## Sc$_3$AlO$_6$ (R-3)
DFT-r2SCAN results
frequency of the most intense IR-active phonon: 401 cm⁻¹
band strength A of the most intense IR absorption: 1986 km/mol
summed IR intensity ΣI_IR: 9856 km/mol
highest polar longitudinal optical phonon frequency: 762 cm⁻¹

## BaBr$_2$·2H$_2$O (C2/c)
DFT-r2SCAN results
frequency of the most intense IR-active phonon: 3560 cm⁻¹
band strength A of the most intense IR absorption: 1920 km/mol
summed IR intensity ΣI_IR: 5809 km/mol
highest polar longitudinal optical phonon frequency: 3591 cm⁻¹

## InCrO$_3$ (R-3)
r2SCAN+U and HSE06 results
frequency of the most intense IR-active phonon: 466 cm⁻¹
band strength A of the most intense IR absorption: 1996 km/mol
summed IR intensity ΣI_IR: 3720 km/mol
highest polar longitudinal optical phonon frequency: 688 cm⁻¹

## Lu(OH)2Cl (Pnma)
r2SCAN+rVV10 and r2SCAN results
frequency of the most intense IR-active phonon: 3686 cm⁻¹
band strength A of the most intense IR absorption: 659 km/mol
summed IR intensity ΣI_IR: 3086 km/mol
highest polar longitudinal optical phonon frequency: 3709 cm⁻¹

## Mg2MoO4(SeO3) (P21)
DFT-r2SCAN results
frequency of the most intense IR-active phonon: 844 cm⁻¹
band strength A of the most intense IR absorption: 1005 km/mol
summed IR intensity ΣI_IR: 6663 km/mol
highest polar longitudinal optical phonon frequency: 985 cm⁻¹

## CuNiF$_5$ (P-1)
PBEsol+U results
frequency of the most intense IR-active phonon: 651 cm⁻¹
band strength A of the most intense IR absorption: 392 km/mol
summed IR intensity ΣI_IR: 1399 km/mol
highest polar longitudinal optical phonon frequency: 672 cm⁻¹

## Al$_2$VCl$_8$ (C2/c)
r2SCAN+U+rVV10 and HSE06 results
frequency of the most intense IR-active phonon: 470 cm⁻¹
band strength A of the most intense IR absorption: 636 km/mol
summed IR intensity ΣI_IR: 2045 km/mol
highest polar longitudinal optical phonon frequency: 575 cm⁻¹

## Sr$_3$CoInO$_6$ (R-3c)
r2SCAN+U results
frequency of the most intense IR-active phonon: 474 cm⁻¹
band strength A of the most intense IR absorption: 1453 km/mol
summed IR intensity ΣI_IR: 6175 km/mol
highest polar longitudinal optical phonon frequency: 596 cm⁻¹

## Ba$_3$Ag$_2$S$_4$ (C2/m)
r2SCAN+rVV10 and r2SCAN results
frequency of the most intense IR-active phonon: 139 cm⁻¹
band strength A of the most intense IR absorption: 715 km/mol
summed IR intensity ΣI_IR: 2898 km/mol
highest polar longitudinal optical phonon frequency: 270 cm⁻¹

## Cu$_3$TaTe$_3$Se (R3m)
r2SCAN+rVV10 and r2SCAN results
frequency of the most intense IR-active phonon: 229 cm⁻¹
band strength A of the most intense IR absorption: 57.8 km/mol
summed IR intensity ΣI_IR: 133 km/mol
highest polar longitudinal optical phonon frequency: 272 cm⁻¹

## MgTi$_2$O$_5$ (C2/c)
DFT-r2SCAN results
frequency of the most intense IR-active phonon: 383 cm⁻¹
band strength A of the most intense IR absorption: 1789 km/mol
summed IR intensity ΣI_IR: 12280 km/mol
highest polar longitudinal optical phonon frequency: 891 cm⁻¹

## Re2O5(SO4)2 (Pba2)
r2SCAN+rVV10 and r2SCAN results
frequency of the most intense IR-active phonon: 756 cm⁻¹
band strength A of the most intense IR absorption: 3167 km/mol
summed IR intensity ΣI_IR: 13805 km/mol
highest polar longitudinal optical phonon frequency: 1405 cm⁻¹

## GaVF$_4$ (C2/c)
r2SCAN+U and HSE06 results
frequency of the most intense IR-active phonon: 456 cm⁻¹
band strength A of the most intense IR absorption: 767 km/mol
summed IR intensity ΣI_IR: 2646 km/mol
highest polar longitudinal optical phonon frequency: 625 cm⁻¹

## Sr$_3$Lu$_4$O$_9$ (R3)
DFT-r2SCAN results
frequency of the most intense IR-active phonon: 326 cm⁻¹
band strength A of the most intense IR absorption: 2975 km/mol
summed IR intensity ΣI_IR: 11651 km/mol
highest polar longitudinal optical phonon frequency: 676 cm⁻¹

## Y$_2$MoO$_6$ (P4$_2$/mnm)
DFT-r2SCAN results
frequency of the most intense IR-active phonon: 484 cm⁻¹
band strength A of the most intense IR absorption: 3363 km/mol
summed IR intensity ΣI_IR: 14223 km/mol
highest polar longitudinal optical phonon frequency: 754 cm⁻¹

## ZnAlON (Pca2$_1$)
DFT-r2SCAN results
frequency of the most intense IR-active phonon: 829 cm⁻¹
band strength A of the most intense IR absorption: 410 km/mol
summed IR intensity ΣI_IR: 2906 km/mol
highest polar longitudinal optical phonon frequency: 936 cm⁻¹

## Ca$_2$FeN$_2$ (C2/m)
r2SCAN and HSE06 results
frequency of the most intense IR-active phonon: 577 cm⁻¹
band strength A of the most intense IR absorption: 1412 km/mol
summed IR intensity ΣI_IR: 4011 km/mol
highest polar longitudinal optical phonon frequency: 713 cm⁻¹

## HgC$_{10}$N$_2$H$_8$Br$_2$ (Cmmm)
r2SCAN+rVV10 and r2SCAN results
frequency of the most intense IR-active phonon: 1639 cm⁻¹
band strength A of the most intense IR absorption: 327 km/mol
summed IR intensity ΣI_IR: 1764 km/mol
highest polar longitudinal optical phonon frequency: 3203 cm⁻¹

## AgMg$_2$GaSe$_4$ (I-42m)
r2SCAN+rVV10 and r2SCAN results
frequency of the most intense IR-active phonon: 288 cm⁻¹
band strength A of the most intense IR absorption: 488 km/mol
summed IR intensity ΣI_IR: 1790 km/mol
highest polar longitudinal optical phonon frequency: 324 cm⁻¹

## Ag$_3$Ni$_2$F$_7$ (I4/mmm)
r2SCAN+U and HSE06 results
frequency of the most intense IR-active phonon: 510 cm⁻¹
band strength A of the most intense IR absorption: 705 km/mol
summed IR intensity ΣI_IR: 2390 km/mol
highest polar longitudinal optical phonon frequency: 557 cm⁻¹

## BaAg$_2$HfS$_4$ (I222)
r2SCAN+rVV10 and r2SCAN results
frequency of the most intense IR-active phonon: 340 cm⁻¹
band strength A of the most intense IR absorption: 424 km/mol
summed IR intensity ΣI_IR: 2219 km/mol
highest polar longitudinal optical phonon frequency: 377 cm⁻¹

## defect chalcopyrite ZnGa$_2$S$_4$ (I-4)
DFT-r2SCAN results
frequency of the most intense IR-active phonon: 323 cm⁻¹
band strength A of the most intense IR absorption: 1055 km/mol
summed IR intensity ΣI_IR: 2130 km/mol
highest polar longitudinal optical phonon frequency: 396 cm⁻¹

## rock-salt CsH (Fm-3m)
r2SCAN+rVV10 and r2SCAN results
frequency of the most intense IR-active phonon: 438 cm⁻¹
band strength A of the most intense IR absorption: 3641 km/mol
summed IR intensity ΣI_IR: 3641 km/mol
highest polar longitudinal optical phonon frequency: 726 cm⁻¹

## Li$_3$VO$_4$·6H$_2$O (R3)
DFT-r2SCAN results
frequency of the most intense IR-active phonon: 3047 cm⁻¹
band strength A of the most intense IR absorption: 8465 km/mol
summed IR intensity ΣI_IR: 39872 km/mol
highest polar longitudinal optical phonon frequency: 3259 cm⁻¹

## rhombohedral alite (Ca$_3$SiO$_5$)
DFT-r2SCAN results
frequency of the most intense IR-active phonon: 919 cm⁻¹
band strength A of the most intense IR absorption: 1206 km/mol
summed IR intensity ΣI_IR: 5943 km/mol
highest polar longitudinal optical phonon frequency: 1038 cm⁻¹

## Na$_4$Mn$_2$O$_5$ (Fddd)
r2SCAN+U and HSE06 results
frequency of the most intense IR-active phonon: 453 cm⁻¹
band strength A of the most intense IR absorption: 2261 km/mol
summed IR intensity ΣI_IR: 5253 km/mol
highest polar longitudinal optical phonon frequency: 678 cm⁻¹

## Ba$_2$Ag(PO$_4$)$_2$ (C2/m)
r2SCAN and HSE06 results
frequency of the most intense IR-active phonon: 913 cm⁻¹
band strength A of the most intense IR absorption: 3027 km/mol
summed IR intensity ΣI_IR: 8384 km/mol
highest polar longitudinal optical phonon frequency: 1133 cm⁻¹

## La$_6$TeO$_{12}$ (R-3)
DFT-r2SCAN results
frequency of the most intense IR-active phonon: 319 cm⁻¹
band strength A of the most intense IR absorption: 5435 km/mol
summed IR intensity ΣI_IR: 16822 km/mol
highest polar longitudinal optical phonon frequency: 635 cm⁻¹

## Ba3YRu2O9 (P63/mmc)
r2SCAN and HSE06 results
frequency of the most intense IR-active phonon: 603 cm⁻¹
band strength A of the most intense IR absorption: 4336 km/mol
summed IR intensity ΣI_IR: 16985 km/mol
highest polar longitudinal optical phonon frequency: 738 cm⁻¹

## ZnGaAlO$_4$ (Imma)
DFT-r2SCAN results
frequency of the most intense IR-active phonon: 458 cm⁻¹
band strength A of the most intense IR absorption: 1283 km/mol
summed IR intensity ΣI_IR: 4630 km/mol
highest polar longitudinal optical phonon frequency: 759 cm⁻¹

## ScTiSbO$_6$ (P-31c)
DFT-r2SCAN results
frequency of the most intense IR-active phonon: 297 cm⁻¹
band strength A of the most intense IR absorption: 3114 km/mol
summed IR intensity ΣI_IR: 11461 km/mol
highest polar longitudinal optical phonon frequency: 746 cm⁻¹

## MgGaAlO$_4$ (P4$_1$22)
DFT-r2SCAN results
frequency of the most intense IR-active phonon: 388 cm⁻¹
band strength A of the most intense IR absorption: 953 km/mol
summed IR intensity ΣI_IR: 4613 km/mol
highest polar longitudinal optical phonon frequency: 785 cm⁻¹